monoclinic CaAu2GeSe2S2 [#5] / r²SCAN+rVV10 / mh* along b: 0.39 m0 / m* of holes at 7° from the normal to (100): 0.52 m0 / hole band mass in a direction inclined at 7° to [001]: 2.1 m0
hexagonal Sc2O2Se [#194], T/K = 300 / r²SCAN / intragranular κ_lat along the a axis (grain size 100 nm): 9.4 W/(m K) / lattice thermal conductivity along the b axis within a single 100 nm grain: 9.4 W/(m K) / c-axis κph within one 100 nm crystallite: 8.6 W/(m K)
orthorhombic Ca5Pd2Au2 [#64] / r²SCAN / mean Ca Bader volume: 15.0 Å³ / mean Pd Bader volume: 35.5 Å³ / mean Au Bader volume: 41.7 Å³
melt-quenched amorphous silicon-selenium (39 at.% Si and 61 at.% Se) / r²SCAN+rVV10 (remark: a learned potential made the glass) / dens.: 3.116 g/cc / elastic modulus: 14.907 GPa / mean coordination number: 2.780 / average bond length d_avg: 2.300 angstrom / E_form: -0.351 eV atom⁻¹
triclinic SbSeS5 [#1] / r²SCAN and r²SCAN+rVV10 (remark: signs depend on the cell's orientation) / EO coefficient r13: -1.60 pm/V / EO coefficient r63: 1.31 pm/V / EO coefficient r51: -1.24 pm/V / EO coefficient r62: 1.07 pm/V / EO coefficient r12: -0.14 pm/V / EO coefficient r61: -0.02 pm/V
monoclinic Ag2SiTe3 [#14] / r²SCAN / Voigt–Reuss–Hill shear modulus: 13.10 GPa / E_Hill: 34.39 GPa / Poisson's ratio (Hill): 0.312 / longitudinal wave speed cL in a polycrystal: 2.861 km/s / polycrystalline transverse sound velocity: 1.495 km/s
tetragonal CdFeI4 [#82] / r²SCAN+U+rVV10 / heat of formation: -0.53 eV atom⁻¹
β-RbNdMo2O8, Nd on the Rb site, growth conditions most conducive to defect formation / r²SCAN with HSE06 band edges / energy of defect formation with the Fermi level at the gap centre: -1.09 eV
VCrFeSi [F-43m] / r²SCAN / heat of formation: -0.28 eV atom⁻¹
Ru2CoAl4 [R-3m] / PET-OMat-S (machine-learned potential) / volume: 14.5 Å3/atom
tetragonal Cs2CdPdF6 [#139] / r²SCAN shifted to the HSE06 gap / ordinary refractive index at 589 nm: 1.67 / index of refraction for c-polarized light (589 nm): 1.61
Sr3WN4 [Pmn21], W on Sr's site, site 4b at 0.24 0.33 0.5 / r²SCAN with HSE06 band edges / zero-phonon transition energy for electron capture by the q = +3 defect: 1.75 eV / E_rel (e⁻ capture at q = +3): 0.83 eV / mean phonon energy ħω for electron capture at q = +3: 30 meV / configuration-coordinate crossing-point barrier for electron capture by the +3 charge state: 0.26 eV / peak photon energy emitted if electron capture by the +3 charge state is radiative: 0.93 eV / FWHM at room temperature of the luminescence from electron capture by a centre of charge +3: 0.51 eV
monoclinic Sr3BiMnO6 [#14] / r²SCAN+U / Bi 6s electron count per atom (filled states): 1.6 / occupied Bi 6s band center relative to the valence band maximum: -9.27 eV / Bi 6p electron count per atom (filled states): 1.6 / occupied Bi 6p band center relative to the valence band maximum: -3.98 eV / Mn 3d electron count per atom (filled states): 4.9 / occupied Mn 3d band center relative to the valence band maximum: -3.64 eV
orthorhombic ZnSbF7 [#74] / r²SCAN / B0: 18 GPa
monoclinic In4AlGaF12 [#12] / r²SCAN (remark: doubtful: the cell and its end members may not have kept one structure) / mixing energy relative to In2AlF6 and In2GaF6 in the C2/m structure: -0.143 meV/atom
orthorhombic Zr2Cu5Zn5 [#47] / r²SCAN / plasma frequency: 4.21 eV / RMS Fermi velocity: 5.42 ×10⁵ m/s / ρ0 × λ: 15.9 ×10⁻¹⁶ Ω m² / minimum plasma frequency: 3.55 eV / maximum plasma frequency: 5.02 eV / ρλ product along the best axis: 11.6 ×10⁻¹⁶ Ω m²